Calculated properties

| Crystal | Symmetry | System | measured | Method | Remark | Result |
|---|---|---|---|---|---|---|
| tetragonal Mn₃FePt₁₂ | P4/mmm | - | - | r²SCAN | - | Fe magnetic moment 3.57 Bohr magnetons |
| trigonal Sn₃SiO₈ | P3₂21 | - | - | r²SCAN | - | magnetization M 0.0 μ_B/atom |
| orthorhombic Ca₂LaSnSi | Cmcm | spin-paired calculation | - | r²SCAN+rVV10 | - | average volume per atom 28 A^3/atom |
| NiAs-type AlAs | P63/mmc | - | AlAs (F-43m): formation enthalpy -28 kcal/mol, or -0.607 eV/atom | OFR2 | - | formation enthalpy -0.3 eV/atom |
| orthorhombic Zn₂Ga₈Al₃ | Cmmm | - | - | r²SCAN | - | density of states at the Fermi level 0.30 per eV per atom |
| hexagonal V₂CTe | P6₃/mmc | - | - | PBEsol | - | ρ 7.49 g/cm^3; density of states at the Fermi level 0.93 per eV per atom |
| tetragonal KSrOsO₄ | I4mm | - | - | HSE06 | - | calculated band gap Eg 2.1 eV |
| triclinic FeGa₂SnO₆ | P1 | - | - | r²SCAN+U | - | elastic modulus c44 49.1 GPa; elastic modulus c55 62.9 GPa; elastic modulus c66 86.9 GPa; elastic modulus c14 5.4 GPa; elastic modulus c15 12.7 GPa; elastic modulus c16 0.4 GPa |
| orthorhombic CePtGa | Pnma | - | - | r²SCAN | - | shear modulus 27.9 GPa; tensile modulus 76.7 GPa; Poisson's ratio σ 0.37; ρ 10.8 g/cm^3; bulk modulus −V(∂P/∂V) 99.1 GPa; elastic anisotropy (universal index) 0.69 |
| orthorhombic Sc₂Cu₃Ga | Fmmm | - | - | r²SCAN | - | average volume per atom 16 A^3/atom |
| TiNb5N3 | Cm | - | - | r²SCAN | - | average Ti-site bond length (3 nearest neighbors) 2.110 angstrom |
| Sr2La2CuTi3O12 | P4/mmm | - | - | r²SCAN shifted to the HSE06 gap | - | long-wavelength index of refraction 2.23; electronic contribution to the dielectric constant 4.96; optical constant n at 589 nm 2.41; Δn(λ → ∞) 0.099; birefringence value (Δn) at λ = 589 nm 0.285; E_onset (direct absorption, α = 1/μm) 2.54 eV |
| monoclinic HfTiS₆ | Pm | - | - | r²SCAN + spin-orbit coupling | The undoped crystal's own electrons and holes change the coefficient by 10 μV/K or more up to 10¹⁹ per cm³ at 900 K, and the second set's often at heavier doping and lower temperature too. Those values hang on the gap, and on giving electrons and holes the same relaxation time. r2SCAN usually makes a gap too narrow. HSE06 gives these bands a gap of 1.46 eV | intrinsic σ/τ at 600 K 0.0024 ×10¹⁸ per Ω m s; intrinsic σ/τ at 900 K 0.066 ×10¹⁸ per Ω m s |
| Tl5Se2I | I4/mcm | - | - | r²SCAN+rVV10 | without LO-TO splitting | maximum zone-center phonon frequency (no LO-TO splitting) 126 cm^-1 |
| monoclinic CsRbFe₂Cl₈ | C2/m | - | - | r²SCAN+U+rVV10 shifted to the HSE06 gap | - | E_onset (direct absorption, α = 1/μm) 3.80 eV; calculated absorption onset energy minus bandgap 0.15 eV; E_onset (direct absorption, α = 10/μm) 3.91 eV; linear absorption coefficient (direct transitions, 589 nm) 0.00 per μm; ideal solar conversion efficiency of a 0.5 micron thick PV cell without phonon-assisted absorption 0.3 % |
| tetragonal TaMo₄ | I4/mmm | - | - | r²SCAN | - | unscreened plasma energy of the conduction electrons 6.54 eV; lowest unscreened intraband plasma energy over electric-field directions 6.20 eV; first (lowest) plasmon energy 10.96 eV; −ε1/ε2 at 633 nm 0.05; solar absorptance of an opaque sample 35 %; luminous transmittance of a 10 nm thick film 14 % |
| hexagonal Ca₃FeN₃ | P6₃/m | 600 K | - | r²SCAN | - | lattice component of thermal conductivity (κl) 3.1 W/m·K; monoisotopic lattice thermal conductivity 3.1 W/m·K; lattice contribution to the thermal conductivity with 100 nm grains 2.4 W/m·K; lattice contribution to the thermal diffusivity 1.3 mm²/s; ρc_v 2.49 MJ/(m³ K); Cv-weighted anharmonic phonon linewidth as % of frequency 4.8 |
| hexagonal HfZrCu₂Ga₂ | P6̄m2 | - | - | r²SCAN | - | elastic modulus c11 259 GPa; elastic modulus c12 94.5 GPa; elastic modulus c13 77.2 GPa; elastic modulus c33 213 GPa; elastic modulus c44 105 GPa |
| hexagonal Mn₄ZnGeN₂ | P6̄m2 | - | - | r²SCAN | - | formation enthalpy -0.4 eV/atom |
| triclinic LiGaMo₂O₈ | P1̄ | free holes | - | HSE06 + spin-orbit coupling | The holes are so heavy that they may hop rather than move in bands, which the calculation assumes | Seebeck coefficient at 900 K and a carrier concentration of 1e+18 cm⁻³ 877 uV/K; Seebeck coefficient at 900 K and a carrier concentration of 1e+19 cm⁻³ 679 uV/K; Seebeck coefficient at 900 K and a carrier concentration of 1e+20 cm⁻³ 480 uV/K; Seebeck coefficient at 900 K and a carrier concentration of 1e+21 cm⁻³ 284 uV/K |
| triclinic C₆H₆N₂O₂Te | P1̄ | pressure: 1 GPa | - | r²SCAN+D3(BJ) | - | calculated lowest direct band-gap energy E_dir 2.270 eV |
| cubic Bi₂Pt₂O₇ | Fd3̄m | interstitial hydrogen | - | r²SCAN with HSE06 band edges | - | zero-phonon energy for hole capture at a centre of charge 0 1.59 eV; relaxation energy E_rel (hole capture, initial charge 0) 0.22 eV; mean phonon energy ħω for hole capture at q = 0 63 meV; Huang–Rhys factor (lower bound) for hole capture in the 0 charge state 3.5; classical NMP hole-capture barrier (initial charge state 0) 2.13 eV; PL peak position for radiative hole capture by the 0 charge state 1.37 eV |
| orthorhombic Ta₃Rh₅ | Cmmm | under biaxial strain of +0.8% in the (001) plane | - | MACE-MPA-0 (machine-learned potential) | - | lowest optical-branch frequency at the BZ center (negative for an imaginary mode) 83.57 cm^-1 |
| Sr4Mn3O10 | Cmce | at 600 K | - | r²SCAN+U | - | lattice component of thermal conductivity (κl) 1.4 W/m·K; monoisotopic lattice thermal conductivity 1.4 W/m·K; lattice contribution to the thermal conductivity with 100 nm grains 1.3 W/m·K; lattice contribution to the thermal diffusivity 0.45 mm²/s; ρc_v 3.07 MJ/(m³ K); Cv-weighted anharmonic phonon linewidth as % of frequency 7.4 |